Computed values

r2SCAN+U run on rhombohedral V₃MoO₆ (vanadium molybdenum oxide) [R3, #146] finished: ΔH_f = -2.4 eV/atom